Simulation summary

ZrSe2Cl12 [Fdd2] was studied in r2SCAN+rVV10, where its energy above the hull (EAH) equals 0.0 meV per atom, its cohesion energy equals 2.89 eV atom⁻¹ and its D$_{calc}$ equals 2.83 g/cm3. Within r2SCAN, ilmenite MgSnO$_3$ (at 600 K) is found to have a phonon thermal conductivity in the a direction inside one 100 nm grain of 4.4 W m⁻¹ K⁻¹, a lattice contribution to the thermal conductivity along b within one grain of size 100 nm of 4.4 W m⁻¹ K⁻¹ and a c-axis κ$_{ph}$ within one 100 nm crystallite of 3.8 W m⁻¹ K⁻¹. Within r2SCAN, the 119Sn Mössbauer effect in Ag-Ga-Sn compound Ag$_5$Ga$_2$Sn$_2$ [P$\bar{1}$] is found to have a Sn Mössbauer isomer shift with respect to CaSnO$_3$ or SnO$_2$ of 2.61 mm/s, a quadrupolar splitting for Sn of 0.97 mm/s, a tin electric field gradient (V$_{zz}$) of -11.6 ×10²¹ V/m² and a η$_Q$(Sn) of 0.18. the lanthanum nickel gold arsenide La$_2$Ni$_3$AuAs$_4$ [P$\bar{4}$m2] was studied in r2SCAN, where its average interband contribution to Im(ε) in the 800–2500 nm range equals 29. BaLa5Te6 [C2/m] was studied in r2SCAN+rVV10, where its B$_0$ equals 55 GPa. the Ta-Mo-Co compound Ta$_2$Mo$_5$Co [Pmmm] (on the lattice of W2Mo5Co) was studied in HSE06, where its density of states within about 0.2 eV of the Fermi energy equals 0.388 states/eV per atom, its spin polarization near E$_F$ equals 0.43 % and its largest local spin magnetic moment μ$_{spin}$ equals 1.878 Bohr magnetons. Within r2SCAN, the Ru-Rh compound Ru$_3$Rh [P$\bar{6}$m2] is found to have a product of resistivity and electron mean free path along the least favourable axis of 7.76 ×10⁻¹⁶ Ω m². Within r2SCAN+rVV10 with dielectric-dependent hybrid r2SCAN band edges, AlInP$_2$(112) [zincblende (110)] grown on SiGe(110), coincidence cell 2 (remark: not checked against measurements) is found to have a valence band offset E$_v$(AlInP$_2$) − E$_v$(SiGe) of -1.06 eV.